monoclinic Co2Pd3 in No. 12
functional: DFT-PBEsol
mean distance from the Pd site to its 12 nearest neighbours: 2.655 Å